Computed values

Ba2GaAsN in P21/m; r2SCAN+rVV10; field gradient Vzz (Ga) -9.72 ×10²¹ V/m²; field gradient's asymmetry (Ga) 0.29; quadrupole coupling size (Ga) 40.2 MHz; highest NQR line (Ga) 20.4 MHz; field gradient Vzz (As) -11.5 ×10²¹ V/m²; field gradient's asymmetry (As) 0.93
thallium(I) tetrafluoroborate in Pnma; r²SCAN; field gradient Vzz (Tl) -2.51 ×10²¹ V/m²; field gradient's asymmetry (Tl) 0.23; field gradient Vzz (B) -0.174 ×10²¹ V/m²; field gradient's asymmetry (B) 0.61; quadrupole coupling size (B) 0.171 MHz; highest NQR line (B) 0.091 MHz
LaMg<sub>4</sub>Ni<sub>2</sub> in Cmmm; r²SCAN; field gradient Vzz (La) 8.78 ×10²¹ V/m²; field gradient's asymmetry (La) 0.13; quadrupole coupling size (La) 43.7 MHz; highest NQR line (La) 9.35 MHz; field gradient Vzz (Ni) -1.20 ×10²¹ V/m²; field gradient's asymmetry (Ni) 0.32
Ti<sub>2</sub>WGe<sub>2</sub> in P4/mbm; r²SCAN; field gradient Vzz (Ti) -1.84 ×10²¹ V/m²; field gradient's asymmetry (Ti) 0.55; quadrupole coupling size (Ti) 11.0 MHz; highest NQR line (Ti) 2.29 MHz; field gradient Vzz (W) 5.54 ×10²¹ V/m²; field gradient's asymmetry (W) 0.00
Sc<sub>3</sub>CoCu in Fmmm; r²SCAN; field gradient Vzz (Co) -1.55 ×10²¹ V/m²; field gradient's asymmetry (Co) 0.46; quadrupole coupling size (Co) 15.8 MHz; highest NQR line (Co) 3.31 MHz; field gradient Vzz (Cu) 1.18 ×10²¹ V/m²; field gradient's asymmetry (Cu) 0.88
Ba<sub>2</sub>Pt<sub>3</sub>CuSi<sub>4</sub> in P-4m2; r²SCAN; field gradient Vzz (Ba) 2.78 ×10²¹ V/m²; field gradient's asymmetry (Ba) 0.42; quadrupole coupling size (Ba) 15.9 MHz; highest NQR line (Ba) 8.17 MHz; field gradient Vzz (Cu) 1.07 ×10²¹ V/m²; field gradient's asymmetry (Cu) 0.00
Na<sub>4</sub>ThSe<sub>4</sub> in C2/m; r2SCAN+rVV10; field gradient Vzz (Th) 13.9 ×10²¹ V/m²; field gradient's asymmetry (Th) 0.95; quadrupole coupling size (Th) 1048 MHz; highest NQR line (Th) 280 MHz
La<sub>6</sub>As<sub>2</sub>Te<sub>3</sub>Se in C2/m; r2SCAN+rVV10; field gradient Vzz (As) 0.76 ×10²¹ V/m²; field gradient's asymmetry (As) 0.33; quadrupole coupling size (As) 5.75 MHz; highest NQR line (As) 2.93 MHz; field gradient Vzz (Se) -0.36 ×10²¹ V/m²; field gradient's asymmetry (Se) 0.31